First-principles data

[DFT-r2SCAN] trilithium heptaphosphide (Li3P7) (space group P212121): high-frequency dielectric constant = 6.14, lattice contribution to the permittivity ε_latt = 3.70, refraction index = 2.48, birefringence magnitude = 0.018, sub-bandgap reflectance = 0.180, optical polarizability = 29.8 Å³ per formula unit